r²SCAN+rVV10 predicts that triclinic Hg$_3$As$_4$O$_{12}$I$_2$ (No. 2) has a unit-cell volume of 344.0 Å³ and a number of atoms in the cell of 21.
r2SCAN gives LaRuNi (Imma) a unit-cell volume of 210.4 Å³ and a number of atoms in the cell of 12.
PBEsol predicts that AuScHf2O6 (Pmm2) has a unit-cell volume of 136.5 Å³ and a number of atoms in the cell of 10.
MACE-MPA-0 (machine-learned potential) gives TaVSe5 (Pm) a unit-cell volume of 218.8 Å³ and a number of formula units Z of 1.
r2SCAN gives monoclinic Ca$_7$NbSi$_2$N$_9$ (No. 11) a unit-cell volume (38 atoms) of 533.1 Å³.
r2SCAN predicts that Ni5ZnAl2 (Cmmm) has a unit-cell volume of 181.1 Å³ and a number of formula units Z of 2.
PBEsol predicts that orthorhombic Rh$_3$Cu$_4$Al$_5$ (No. 35) has a unit-cell volume of 324.2 Å³ and a number of formula units Z of 2.
r²SCAN+U gives Ca2Fe3Sb(PO4)6 (R3) a unit-cell volume (hexagonal axes, 108 atoms) of 1396 Å³.
r2SCAN gives cubic Y$_2$RhPd (No. 225) a unit-cell volume (Z = 4) of 330.4 Å³.
PBEsol gives ReCoIn (I4mm) a unit-cell volume (6 atoms) of 87.91 Å³.
r2SCAN predicts that orthorhombic CsNaZrSe$_3$ (No. 63) has a unit-cell volume (24 atoms) of 714.5 Å³ and a volume per atom of 29.77 Å³.
PBEsol predicts that tetragonal PdNiIn (No. 129) has a unit-cell volume (6 atoms) of 93.83 Å³.
r²SCAN+U predicts that monoclinic Zn$_2$Mn$_3$O$_8$ (No. 12) has a unit-cell volume (Z = 2) of 266.0 Å³ and a volume per atom of 10.23 Å³.
SevenNet-l3i5 (machine-learned potential) gives Heusler ZrAu$_2$In (No. 225) a unit-cell volume (16 atoms) of 319.6 Å³.
r2SCAN predicts that monoclinic RuP$_6$S$_2$ (No. 12) has a unit-cell volume of 323.8 Å³ and a number of atoms in the cell of 18.
r²SCAN+rVV10 predicts that monoclinic Pb$_2$Sn$_3$Se$_6$ (No. 12) has a unit-cell volume (Z = 2) of 638.2 Å³.
LDA predicts that rhombohedral lithium tungsten oxide (No. 148) has a unit-cell volume (hexagonal axes, 126 atoms) of 1601 Å³.
HSEsol predicts that tetragonal Mg$_3$Hg$_4$Cd$_8$InS$_{16}$ (No. 115) has a unit-cell volume of 784.0 Å³ and a number of atoms in the cell of 32.
PBEsol predicts that trigonal InGa$_3$Al$_2$As$_6$ (No. 156) has a unit-cell volume (12 atoms) of 283.2 Å³.
r²SCAN+rVV10 predicts that orthorhombic Na$_2$AgSb (No. 63) has a unit-cell volume of 410.9 Å³ and a number of formula units Z of 4.
r²SCAN+rVV10 predicts that Rb5KS3 (Pnma) has a unit-cell volume of 1197 Å³ and a number of atoms in the cell of 36.
r2SCAN predicts that hexagonal Zr$_6$NiSb$_2$ (No. 189) has a unit-cell volume (Z = 1) of 192.2 Å³ and a volume per atom of 21.36 Å³.
rSCAN predicts that tetragonal HfAu (No. 129) has a unit-cell volume of 76.69 Å³, a number of atoms in the cell of 4 and a volume per atom of 19.17 Å³.
r2SCAN predicts that tetragonal La$_2$Ni$_4$CuSb$_3$ (No. 115) has a unit-cell volume (Z = 1) of 191.3 Å³.
r2SCAN predicts that LiLuF4 (I41/a) has a unit-cell volume of 274.3 Å³, a number of formula units Z of 4 and a volume per atom of 11.43 Å³.
PET-OMat-S (machine-learned potential) predicts that tetragonal ZrTiSi (No. 139) has a unit-cell volume (Z = 4) of 211.5 Å³ and a volume per atom of 17.63 Å³.
vdW-DF-C09 gives cubic NaAg$_3$I$_4$ (No. 215) a unit-cell volume of 291.2 Å³ and a number of formula units Z of 1.
PBE gives chalcopyrite ZGP (No. 122) a unit-cell volume of 328.9 Å³ and a number of formula units Z of 4.
PET-OMat-S+D3(BJ) (machine-learned potential) gives tetragonal NaGaSe$_2$ (No. 122) a unit-cell volume of 411.4 Å³ and a number of atoms in the cell of 16.
r2SCAN gives Th2AlH4 (I4/mcm) a unit-cell volume of 380.0 Å³, a number of atoms in the cell of 28 and a volume per atom of 13.57 Å³.
optPBE-vdW predicts that tetragonal Hf$_3$TiCr$_2$Ir$_2$ (No. 107) has a unit-cell volume of 263.9 Å³ and a number of atoms in the cell of 16.
rev-vdW-DF2 gives hexagonal GeAs$_2$Te$_4$ (No. 186) a unit-cell volume of 395.6 Å³ and a number of atoms in the cell of 14.